When the (100) surface of InGa4As4Sb [Imm2] (6.2 Å film) is calculated with r2SCAN, the surface electron affinity is 4.7 eV.

When hexagonal barium vanadium trisulfide [P63/mmc] is calculated with r2SCAN, the states at the Fermi level is 0.43 per eV per atom.

When BiMgO3 [R3] (at 600 K) is calculated with r2SCAN, the lattice thermal conductivity (a) is 2.0 W/(m K), the lattice thermal conductivity (b) is 2.0 W/(m K) and the lattice thermal conductivity (c) is 1.9 W/(m K).

We ran r2SCAN on ScMg2Rh3 [P-3m1] (remark: metallic, and in good metals electrons carry most of the heat) and found that its electronic thermal conductivity by Wiedemann Franz at 300 K is 170 W/(m K), its bulk over shear modulus is 2.08, its longitudinal sound speed is 5.54 km/s, its transverse sound speed is 3.00 km/s, its mean sound speed is 3.35 km/s, its Debye temperature is 401 K and its minimum lattice thermal conductivity is 1.0 W/(m K).

When FrNpTe2 [P63/mmc] is calculated with r²SCAN+rVV10, the nearest neighbours (Np–Te) is 3.18 Å and the nearest neighbours (Fr–Te) is 3.86 Å.

When Ca4AuSn3 [P4/mmm] is calculated with r2SCAN, the resistivity times mean free path along worst axis is 68.2 ×10⁻¹⁶ Ω m².

We ran r²SCAN+rVV10 on ordered Rb2Te0.5Se0.5 [P4/mmm] and found that its nearest neighbours (Rb–Se) is 3.50 Å and its nearest neighbours (Rb–Te) is 3.62 Å.

We ran r²SCAN+U on FeZrF6 [P-1] and found that its electron density of states mass is 11 m_e, its effective density of conduction states at 300 K is 9.5e+20 per cm³, its distance to the next conduction band of its spin is 0.01 eV, its hole mass is 32 m_e, its hole density of states mass is 23 m_e and its effective density of valence states at 300 K is 2.8e+21 per cm³.